Calculated properties

crystal, symmetry, theory, remark, result
Y2RuZn2, I4/mmm, DFT-r2SCAN, -, unit cell volume 200.6 Å³; number of formula units Z 2
CsYI4, C2/c, r2SCAN+rVV10, -, volume of the conventional unit cell 1369 Å³; number of formula units Z 4; volume per atom 57.04 Å³
Mo2Nb3, #139, DFT-r2SCAN, -, cell volume (Z = 2) 169.3 Å³; volume per atom 16.93 Å³
Bi3Au2Ag2K8Sb, #8, PET-OMat-S+D3(BJ) (machine-learned potential), -, unit-cell volume (32 atoms) 1077 Å³
GaInSe2, #160, SevenNet-0+D3(BJ) (machine-learned potential), -, unit cell volume (hexagonal axes) 325.9 Å³; number of formula units Z 3
GaZnV, #194, SevenNet-0 (machine-learned potential), doubtful: it relaxed to a cell whose proportions differ from the given one's by over 8%, conventional cell volume (Z = 2) 84.47 Å³
InGa3AlP3As2, C222, SG4, -, unit cell volume 880.8 Å³; number of formula units Z 4
InAgAuMg, #216, DFT-r2SCAN, -, volume of the unit cell 297.4 Å³; number of atoms in the cell 16; volume per atom 18.59 Å³
Zn3GeO5, #3, DFT-r2SCAN, -, cell volume (72 atoms) 742.3 Å³; volume per atom 10.31 Å³
Ag2CaSrO4, #15, DFT-HSE06, -, unit-cell volume 464.6 Å³; number of formula units Z 4
Zr4S3SeTe4, #156, r2SCAN+rVV10, -, cell volume V (12 atoms) 331.9 Å³; volume per atom 27.66 Å³
CuNi2Pt4Co, #99, DFT-r2SCAN, -, conventional cell volume (Z = 1) 106.2 Å³